Computed values

ScSbSeTe₂, nanosheet, 2L, θ = 180°, Se aligned over a subsurface Te atom
functional: PBE+D3(BJ)
bilayer binding energy: 0.387 J m-2

BP, sheet, two layers, turned 180°, B over B
functional: rev-vdW-DF2
bilayer binding energy: 0.317 J m-2

In2SeS, sheet, two layers, turned 180°, Se over S
functional: PBE+D3(BJ)
bilayer binding energy: 0.183 J m-2

InGaS₂, nanosheet, parallel-stacked bilayer, S on top of S
functional: PBE+D3(BJ)
bilayer binding energy: 0.188 J m-2

platinum ditelluride, nanosheet, parallel-stacked bilayer, Te on top of Te
functional: PBE+D3(BJ)
bilayer binding energy: 0.295 J m-2

zirconium nitride bromide, nanosheet, 180°-twisted bilayer, Br-on-N stacking
functional: PBE+D3(BJ)
bilayer binding energy: 0.302 J m-2

ScSbSe₂Te, nanosheet, parallel-stacked bilayer, Te on top of Se
functional: MACE-MPA-0+D3(BJ) (machine-learned potential)
bilayer binding energy: 0.256 J m-2

indium(II) selenide, nanosheet, 180°-twisted bilayer, Se-on-In stacking
functional: PET-MAD-S 1.6+D3(BJ) (machine-learned potential)
bilayer binding energy: 0.304 J m-2

BiSbTe3, sheet, two layers, parallel, Te over Sb
functional: PBE+D3(BJ)
bilayer binding energy: 0.385 J m-2

MoSSe, nanosheet, 180°-twisted bilayer, Se-on-S stacking
functional: PET-OMAD-S+D3(BJ) (machine-learned potential)
bilayer binding energy: 0.604 J m-2

MnBi₂Te₄, nanosheet, bilayer, 180° twist, Te on top of Te
functional: PET-OMat-S+D3(BJ) (machine-learned potential)
bilayer binding energy: 0.218 J m-2

gallium monoselenide, nanosheet, bilayer, 180° twist, Se on top of Se
functional: PBEsol+D3(BJ)
bilayer binding energy: 0.317 J m-2

MoTe2, sheet, two layers, turned 180°, Te over Mo
functional: CHGNet 0.3.0+D3(BJ) (machine-learned potential)
bilayer binding energy: 0.609 J m-2

SnSSe, sheet, two layers, parallel, Se over S
functional: rev-vdW-DF2
bilayer binding energy: 0.161 J m-2

Bi₂Se₂Te, nanosheet, parallel-stacked bilayer, Se on top of Se
functional: PBE+D3(BJ)
bilayer binding energy: 0.218 J m-2

Ga₂SeS, nanosheet, parallel-stacked bilayer, Se on top of S
functional: LDA
bilayer binding energy: 0.076 J m-2